Computed values

crystal; space group; system; functional; remark; result
VHfCAs; P-3m1, No. 164; -; r²SCAN; -; "energy above the convex hull 53 meV/atom; cohesive energy per atom 6.21 eV atom⁻¹; N(E_F) 0.25 per eV per atom; bare linear specific-heat coefficient γ_b 2.32 mJ/(mol K²); ρ_calc 9.59 g/cm³; DFT+SOC formation energy -0.832 eV atom⁻¹"
Al24Pt9Y4; P-1, No. 2; -; r²SCAN; -; "energy above the convex hull 0.0 meV/atom; cohesive energy per atom 5.15 eV atom⁻¹; N(E_F) 0.19 per eV per atom; bare linear specific-heat coefficient γ_b 16.7 mJ/(mol K²); ρ_calc 7.31 g/cm³; DFT+SOC formation energy -0.990 eV atom⁻¹"
SnCuTi; P63mc, No. 186; -; PBEsol+DMFT at 600 K with a fixed double counting; -; "magnetic-ion character at the poorer band edge in DMFT, set to 0 if gapless or if a wide band determines the gap 0.00 %; electronic heat capacity coefficient by DMFT 5.82 mJ/(mol K²)"
CuPd14Ge; Amm2, No. 38; -; r²SCAN; -; "energy above the convex hull 41 meV/atom; cohesive energy per atom 4.16 eV atom⁻¹; N(E_F) 1.15 per eV per atom; bare linear specific-heat coefficient γ_b 43.5 mJ/(mol K²); ρ_calc 11.45 g/cm³"
Al2Au4Mn; I4/mmm, No. 139; -; r²SCAN; -; "energy above the convex hull 51 meV/atom; cohesive energy per atom 3.76 eV atom⁻¹; N(E_F) 0.30 per eV per atom; bare linear specific-heat coefficient γ_b 4.90 mJ/(mol K²); ρ_calc 12.23 g/cm³; DFT+SOC formation energy -0.326 eV atom⁻¹"
Ga3CsS5; P21/c, No. 14; -; r²SCAN+rVV10; -; "heat capacity at constant volume (50 K) 68.4 J/(mol K); heat capacity at constant volume (100 K) 122.4 J/(mol K); heat capacity at constant volume (200 K) 180.9 J/(mol K); heat capacity at constant volume (298 K) 201.6 J/(mol K); heat capacity at constant volume (600 K) 218.7 J/(mol K); heat capacity at constant volume (1000 K) 222.3 J/(mol K)"
NiFe7; Fm-3m, No. 225; -; PBEsol+DMFT; not the ground state; electronic specific heat coefficient 149.92 mJ/(mol K²)
Sn2ZrSc3N2; P3m1, No. 156; -; r²SCAN; -; "energy above the convex hull 52 meV/atom; cohesive energy per atom 5.60 eV atom⁻¹; N(E_F) 0.37 per eV per atom; bare linear specific-heat coefficient γ_b 6.96 mJ/(mol K²); ρ_calc 6.00 g/cm³; DFT+SOC formation energy -1.369 eV atom⁻¹"
GaNi6Hf2; P-3m1, No. 164; -; r²SCAN; -; "energy above the convex hull 91 meV/atom; cohesive energy per atom 5.26 eV atom⁻¹; N(E_F) 0.47 per eV per atom; bare linear specific-heat coefficient γ_b 9.90 mJ/(mol K²); ρ_calc 10.98 g/cm³; DFT+SOC formation energy -0.427 eV atom⁻¹"
CdRbPO4; P21/m, No. 11; -; r²SCAN; -; "heat capacity at constant volume (50 K) 40.6 J/(mol K); heat capacity at constant volume (100 K) 74.2 J/(mol K); heat capacity at constant volume (200 K) 107.8 J/(mol K); heat capacity at constant volume (298 K) 128.1 J/(mol K); heat capacity at constant volume (600 K) 156.8 J/(mol K); heat capacity at constant volume (1000 K) 167.3 J/(mol K)"
In2NiO5; C2/m, No. 12; -; PET-MAD, harmonic, on a structure that the potential relaxed and DFT didn't; -; "upper edge divided by lower edge of the lowest-frequency gap in the phonon spectrum computed with a machine-learning force field (1 without a gap) 1; zero-point vibrational energy (ZPVE) from a machine-learning interatomic potential 70.3 meV/atom; vibrational entropy at 298 K from a machine-learning potential 140.8 J/(mol K)"
Mn(H2PO4)2·2H2O; P21/c, No. 14; -; r²SCAN+U+rVV10; -; "S_vib(50 K) 23 J/(mol K); S_vib(100 K) 76 J/(mol K); S_vib(200 K) 178 J/(mol K); S_vib(298 K) 269 J/(mol K); S_vib(600 K) 489 J/(mol K); S_vib(1000 K) 697 J/(mol K)"
La3Ga4Si4; C2/m; -; r²SCAN; -; "energy above the convex hull 116 meV/atom; cohesive energy per atom 4.36 eV atom⁻¹; N(E_F) 0.36 per eV per atom; bare linear specific-heat coefficient γ_b 9.2 mJ/(mol K²); ρ_calc 5.68 g/cm³"
Mg2AuIn2; I4/mmm; -; r²SCAN; -; "energy above the convex hull 46 meV/atom; cohesive energy per atom 2.61 eV atom⁻¹; N(E_F) 0.35 per eV per atom; bare linear specific-heat coefficient γ_b 4.10 mJ/(mol K²); ρ_calc 7.32 g/cm³; DFT+SOC formation energy -0.293 eV atom⁻¹"
RhRuTiMg; F-43m, No. 216; -; r²SCAN; -; "energy above the convex hull 85 meV/atom; cohesive energy per atom 5.13 eV atom⁻¹; N(E_F) 0.61 per eV per atom; bare linear specific-heat coefficient γ_b 5.76 mJ/(mol K²); ρ_calc 7.92 g/cm³"
NiPdHf; I4mm, No. 107; -; PBEsol+DMFT; -; electronic specific heat coefficient 5.754 mJ/(mol K²)
ordered Mg0.5Hg0.5Se; P3m1, No. 156; -; r²SCAN+rVV10; -; "S_vib(50 K) 19.2 J/(mol K); S_vib(100 K) 38.0 J/(mol K); S_vib(200 K) 65.8 J/(mol K); S_vib(298 K) 84.0 J/(mol K); S_vib(600 K) 118.0 J/(mol K); S_vib(1000 K) 143.2 J/(mol K)"
y-yttrium disilicate (Y2Si2O7); -; -; r²SCAN; -; "S_vib(50 K) 9 J/(mol K); S_vib(100 K) 40 J/(mol K); S_vib(200 K) 116 J/(mol K); S_vib(298 K) 183 J/(mol K); S_vib(600 K) 334 J/(mol K); S_vib(1000 K) 464 J/(mol K)"
Sn2Ru5Si; I4/mmm, No. 139; -; PBEsol+DMFT; -; electronic specific heat coefficient 29.152 mJ/(mol K²)
Ga2AuPtLa; P4/nmm, No. 129; -; r²SCAN; -; "energy above the convex hull 0.0 meV/atom; cohesive energy per atom 4.68 eV atom⁻¹; N(E_F) 0.53 per eV per atom; bare linear specific-heat coefficient γ_b 6.20 mJ/(mol K²); ρ_calc 11.01 g/cm³; DFT+SOC formation energy -0.939 eV atom⁻¹"
CaFe2Al3; P4/mmm; +1.12% shear strain between [110] and [001]; PBEsol+DMFT; -; electronic specific heat coefficient 64.56 mJ/(mol K²)
Al2Mg2LiPTe4; P21, No. 4; -; a learned potential, harmonic, at constant volume, without any electrons' part, on a structure that the potential relaxed and DFT didn't; -; lattice specific heat C_v at 298 K (harmonic phonons, ML potential) 225 J/(mol K)
lanthanum tantalate (LaTaO4); P2/c, No. 13; -; r²SCAN; -; "S_vib(50 K) 9.0 J/(mol K); S_vib(100 K) 33.6 J/(mol K); S_vib(200 K) 84.6 J/(mol K); S_vib(298 K) 127.2 J/(mol K); S_vib(600 K) 217.8 J/(mol K); S_vib(1000 K) 290.4 J/(mol K)"
NbMnBa2O6; I4/mmm, No. 139; -; r²SCAN+U; -; "S_vib(50 K) 15 J/(mol K); S_vib(100 K) 59 J/(mol K); S_vib(200 K) 151 J/(mol K); S_vib(298 K) 226 J/(mol K); S_vib(600 K) 381 J/(mol K); S_vib(1000 K) 504 J/(mol K)"